| Compound | Space group | Theory | Result |
|---|---|---|---|
| WOs<sub>3</sub>P<sub>6</sub>Sb<sub>2</sub> | Cm | PBEsol | volume of the unit cell (Z = 2) 387.1 Å³; volume per atom 16.13 Å³ |
| Cu3SiO4 | I-42m | r²SCAN | volume of the unit cell (Z = 2) 175.7 Å³ |
| Ag<sub>7</sub>Sn | Fm-3m | LDA | volume of the unit cell (32 atoms) 535.8 Å³; volume per atom 16.74 Å³ |
| B2 PdCu | - | SevenNet-0 (machine-learned potential) | volume of the unit cell (Z = 1) 27.42 Å³ |
| Y5PdZn4 | P4/mmm | r²SCAN | volume of the unit cell (Z = 1) 223.7 Å³; volume per atom 22.37 Å³ |
| MnN | I-4m2 | PET-OMat-S (machine-learned potential) | volume of the unit cell 39.86 Å³; number of atoms in the cell 4 |
| Mg2Si | Fm-3m | vdW-DF3-opt2 | volume of the unit cell (Z = 4) 254.0 Å³ |
| ScTi<sub>2</sub>W | P4/mmm | r²SCAN | volume of the unit cell (4 atoms) 74.20 Å³ |